Calculations on AlB3N3As (Pmm2) with MACE-MPA-0+D3(BJ) (machine-learned potential) yield a unit cell volume of 95.42 Å³, a number of atoms in the cell of 8 and a volume per atom of 11.93 Å³.
Calculations on CO$_{2}$ (P2$_{1}$3, no. 198) with CHGNet 0.3.0 (machine-learned potential) yield a unit cell volume of 314.4 Å³ and a number of atoms in the cell of 24.
Calculations on Sr$_{12}$Mn$_{6}$O$_{23}$ (P$\bar{1}$, no. 2) with r²SCAN+U+rVV10 yield a unit cell volume (Z = 1) of 537.5 Å³.
Calculations on PaCoGe (F$\bar{4}$3m, no. 216) with r2SCAN meta-GGA yield a unit cell volume of 228.1 Å³, a number of atoms in the cell of 12 and a volume per atom of 19.01 Å³.
Calculations on Lu$_{2}$I$_{3}$Cl$_{3}$ (R32, no. 155) with r²SCAN+rVV10 yield a unit cell volume (hexagonal axes) of 2180 Å³ and a number of formula units Z of 6.
With r²SCAN+D3(BJ), we obtain for W3ReS7Te (P3m1) a unit cell volume (Z = 1) of 226.1 Å³.
With optPBE-vdW, we obtain for WTiSi2 (P21/m) a unit cell volume of 118.2 Å³, a number of formula units Z of 2 and a volume per atom of 14.78 Å³.
With rev-vdW-DF2, we obtain for Tb$_{2}$OI$_{2}$ (R$\bar{3}$m, no. 166) a unit cell volume (hexagonal axes, 15 atoms) of 379.1 Å³.
With r²SCAN+rVV10, we obtain for C$_{12}$H$_{8}$CuN$_{4}$S$_{2}$ (C2/c, no. 15) a unit cell volume of 1239 Å³, a number of formula units Z of 4 and a volume per atom of 11.47 Å³.
With SevenNet-l3i5 (machine-learned potential), we obtain for NiTa$_{2}$Ge$_{2}$ (C2/m, no. 12) a unit cell volume (20 atoms) of 308.1 Å³.
With r²SCAN+SOC, we obtain for Hf$_{2}$Ta$_{3}$VC$_{6}$ (P3m1, no. 156) a unit cell volume (12 atoms) of 133.9 Å³ and a volume per atom of 11.16 Å³.
With r²SCAN+rVV10, we obtain for NaTlPuCl6 (P-31c) a unit cell volume of 556.0 Å³ and a number of formula units Z of 2.
Calculations on LaCu$_{2}$Al (R$\bar{3}$m, no. 166) with LAK yield a unit cell volume (hexagonal axes, 12 atoms) of 249.0 Å³.
Calculations on Hf$_{4}$VMo$_{3}$Ga$_{4}$ (I$\bar{4}$2m, no. 121) with DFT (PBEsol) yield a unit cell volume (Z = 2) of 403.8 Å³ and a volume per atom of 16.82 Å³.
With revPBE, we obtain for Heusler Ru$_{2}$TiSn a unit cell volume of 252.6 Å³ and a number of atoms in the cell of 16.
With r²SCAN+rVV10, we obtain for Hf$_{2}$N$_{2}$Po (P2$_{1}$/m, no. 11) a unit cell volume of 185.0 Å³ and a number of atoms in the cell of 10.
Calculations on CuPt-ordered InAlP2 (R3m) with DFT (PBE) yield a unit cell volume (hexagonal axes, 12 atoms) of 282.0 Å³.
Calculations on B5N2P3 (Imm2) with GFN1-xTB (tight binding) yield a unit cell volume (20 atoms) of 186.5 Å³ and a volume per atom of 9.325 Å³.
With r²SCAN+U, we obtain for VB$_{2}$O$_{4}$ (C2/c, no. 15) a unit cell volume of 224.6 Å³ and a number of atoms in the cell of 28.
Calculations on CoNi$_{2}$Si$_{3}$P$_{6}$ (C2, no. 5) with vdW-DF2 yield a unit cell volume (24 atoms) of 435.4 Å³ and a volume per atom of 18.14 Å³.
Calculations on rock-salt TaC (Fm-3m) with MS2 yield a unit cell volume (8 atoms) of 87.94 Å³.
With r²SCAN+rVV10, we obtain for MnZr$_{3}$N$_{5}$ (P2$_{1}$/c, no. 14) a unit cell volume (Z = 4) of 461.9 Å³ and a volume per atom of 12.83 Å³.
Calculations on Co$_{2}$NiAl$_{3}$ (P4/mmm, no. 123) with BEEF-vdW yield a unit cell volume (6 atoms) of 70.99 Å³.
Calculations on CoO2H (R-3m) with r²SCAN+U yield a unit cell volume (hexagonal axes) of 91.08 Å³ and a number of formula units Z of 3.
With r2SCAN meta-GGA, we obtain for V$_{6}$MoAl (Amm2, no. 38) a unit cell volume (Z = 2) of 219.2 Å³ and a volume per atom of 13.70 Å³.
With revPBE+D3(BJ), we obtain for Li3As (Fm-3m) a unit cell volume (16 atoms) of 204.9 Å³.
With r²SCAN+rVV10, we obtain for NiTiTe$_{2}$ (Cmce, no. 64) a unit cell volume (32 atoms) of 725.1 Å³.
With r2SCAN meta-GGA, we obtain for CuPS (Pmn2$_{1}$, no. 31) a unit cell volume (Z = 2) of 96.75 Å³ and a volume per atom of 16.13 Å³.
Calculations on GaAlBi$_{2}$ (P3m1, no. 156) with DFT (PBEsol) yield a unit cell volume (4 atoms) of 127.4 Å³ and a volume per atom of 31.85 Å³.
With r2SCAN meta-GGA, we obtain for CaZn$_{4}$S$_{5}$ (P3m1, no. 156) a unit cell volume (Z = 2) of 430.0 Å³ and a volume per atom of 21.50 Å³.
With DFT (PBEsol), we obtain for Cd$_{4}$SnTe$_{5}$ (Immm, no. 71) a unit cell volume of 552.2 Å³, a number of atoms in the cell of 20 and a volume per atom of 27.61 Å³.
With MACE-MPA-0 (machine-learned potential), we obtain for MgIrRhAl (F$\bar{4}$3m, no. 216) a unit cell volume of 229.2 Å³ and a number of atoms in the cell of 16.